DFT results

1. monoclinic Cu2NbO3 in C2/m, no. 12: r²SCAN magnetic moment 0.0 μB per atom
2. monoclinic VAsO4 in P21/c, no. 14: r2SCAN+SOC spin magnetisation 0.34 T
3. rhombohedral TlAcI in R-3m, no. 166, temp. 300 K: r2SCAN+rVV10 frequency below which heat is carried in 100 nm grains (50%) 33 cm-1, frequency below which heat is carried in 100 nm grains (90%) 93 cm-1
4. La2Cu2O5 in Pbam, (100) surface, 5.4 Å film: vdW-DF3-opt1 (remark: doubtful: it includes the strain energy of another functional's geometry) surface energy 1.7 J/m²
5. triclinic P4SeS5 in P1, no. 1: rev-vdW-DF2 (remark: doubtful: it relaxed to a cell whose proportions differ from the given one's by over 8%) hole mass (harmonic mean over directions) 1.235 m_e, energy of mixing from P2S3 and P2Se3 in the P21/c structure 2.102 meV/atom
6. cubic Na10EuSn12 in I-43m, no. 217: r²SCAN nearest neighbours (Sn–Sn) 2.90 Å, nearest neighbours (Na–Sn) 3.22 Å, nearest neighbours (Eu–Sn) 3.45 Å
7. orthorhombic lithium peroxide in Pnma, no. 62: r²SCAN electron effective mass 0.82 electron masses
8. trigonal K2LiMnCl6 in P-3m1, no. 164: r2SCAN+U+rVV10 interband ε2 (3 eV) 0.14, interband ε2 (5 eV) 1.0
9. monoclinic YAu2In4 in P21/m, no. 11: r²SCAN plasma frequency 3.58 eV, rms Fermi velocity 6.52 ×10⁵ m/s, resistivity times mean free path 26.5 ×10⁻¹⁶ Ω m², lowest plasma frequency 3.05 eV, highest plasma frequency 4.28 eV, resistivity times mean free path along best axis 19.0 ×10⁻¹⁶ Ω m²
10. trigonal Al15Ge16WO48 in P312, no. 149: r²SCAN (remark: the magnetic order is undecided) magnetic moment 0.0 μB per atom
11. rhombohedral Na2YGaCl6 in R3, no. 146: r2SCAN+rVV10 shifted to the HSE06 gap onset of direct absorption at 1 per μm 4.97 eV, calculated onset above band gap 0.11 eV, onset of direct absorption at 10 per μm 4.98 eV, direct absorption at 589 nm 0.00 per μm, efficiency of an ideal solar cell 0.5 μm thick by direct absorption 0.0 %
12. orthorhombic Sr3Ag4Zn4 in Immm, no. 71: r²SCAN interband ε2 (3 eV) 3.4, interband ε2 (5 eV) 2.8
13. monoclinic NaNiPaTe3 in P21/m, no. 11: r2SCAN+rVV10 volume 29 Å³ per atom
14. O1-NiO2 in P-3m1, N on O's site, in equilibrium with the phases into which the crystal would decompose: r2SCAN+rVV10 with HSE06 band edges formation energy with Fermi level at valence band top (charge +1) 3.83 eV, formation energy with Fermi level at valence band top (charge 0) 4.53 eV, formation energy with Fermi level at valence band top (charge -1) 6.18 eV
15. monoclinic barium bromosilicate in C2/c, no. 15: r2SCAN+rVV10 elastic constant (C11) 50.8 GPa, elastic constant (C12) 20.6 GPa, elastic constant (C13) 24.1 GPa, elastic constant (C22) 60.5 GPa, elastic constant (C23) 33.1 GPa, elastic constant (C33) 76.0 GPa
16. AlB2P2Sb in P3m1: GGA-PBEsol (remark: doubtful: the gap is so narrow that the bands may be inverted) hole mass (harmonic mean over directions) 0.286 m_e
17. Li2Mg3GeSi in R3m: r2SCAN shifted to the HSE06 gap refractive index at 589 nm (across c) 4.82, refractive index at 589 nm (along c) 4.64
18. triclinic Li8NbO6 in P-1, no. 2: r²SCAN mean phonon frequency (Li) 444 cm-1, mean phonon frequency (Nb) 230 cm-1, mean phonon frequency (O) 397 cm-1
19. trigonal AuSnNb2S4 in P-3m1, no. 164: r²SCAN wavelength (dip in reflectance) 520 nm, reflectance (dip in reflectance) 35 %
20. wurtsalt ZnZrN2, neutral zirconium vacancy, under zirconium-rich conditions: r²SCAN change of net moment 0.0 μB
21. K4Eu2UGe4O16 in P-1: r²SCAN elastic constant (C45) 4.5 GPa, elastic constant (C46) 2.4 GPa, elastic constant (C56) 3.1 GPa
22. orthorhombic Cd3Hg2S4Te in Imm2, no. 44, -3% (100) biaxial strain: HSE calculated smallest direct gap 0.732 eV
23. monoclinic Y2MgVO6 in C2/m, no. 12: r2SCAN+U elastic constant (C11) 262 GPa, elastic constant (C12) 84.7 GPa, elastic constant (C13) 130 GPa, elastic constant (C22) 283 GPa, elastic constant (C23) 103 GPa, elastic constant (C33) 299 GPa
24. MgZnTeSe in R3m, carriers: electrons: a model fitted to full electron-phonon transport (PBEsol, on bands fitted to HSE06's, with spin-orbit coupling) best power factor with electrons, as a mean over directions, by a model fitted to full matrix elements 5.3 μW/(cm K²)
25. ZrSiTe/antimonene monolayer junction: r2SCAN+rVV10 with HSE06 band edges (remark: this method failed a lab check: a barrier's change between two contacts, against spectra) electron barrier 1.42 eV, hole barrier 0.0479 eV
26. trigonal CaBiPO6 in P312, no. 149: GGA-PBEsol bulk modulus 111 GPa
27. La2Mo2O9 in P1: r2SCAN shifted to the HSE06 gap refractive index at 589 nm (at 48° from b) 2.14, refractive index at 589 nm (at 42° from b) 2.16, refractive index at 589 nm (at 30° from c) 2.23
28. rhombohedral CsYIn2Cl6 in R3, no. 146: r2SCAN+rVV10 shifted to the HSE06 gap onset of direct absorption at 1 per μm 4.45 eV, calculated onset above band gap 0.18 eV, onset of direct absorption at 10 per μm 4.47 eV, direct absorption at 589 nm 0.00 per μm, efficiency of an ideal solar cell 0.5 μm thick by direct absorption 0.0 %
29. YAu6Si2 in P4/mmm: r²SCAN reflectance (450 nm) 50 %, reflectance (550 nm) 51 %, reflectance (633 nm) 58 %, reflectance (650 nm) 60 %
30. monoclinic BaCu10P4 in C2/m, no. 12: r²SCAN (remark: metallic, and in good metals electrons carry most of the heat) bulk over shear modulus 2.53, longitudinal sound speed 4.78 km/s, transverse sound speed 2.43 km/s, mean sound speed 2.73 km/s, Debye temperature 335 K, minimum lattice thermal conductivity 0.91 W/(m K)
31. SrZrBr6 in C2/m: r2SCAN+rVV10 nearest neighbours (Zr–Br) 2.61 Å, nearest neighbours (Sr–Br) 3.02 Å
32. C15H12CoN6O3 in P-1, (100) surface, ending in N (out of CNH2) over N, C (out of C3NH), C, C, 2 C, H, C2NH (out of C3NH), C, C, NH, CH2 (out of CNH2) and H, from the bulk band edges: r2SCAN+rVV10 surface electron affinity 4.3 eV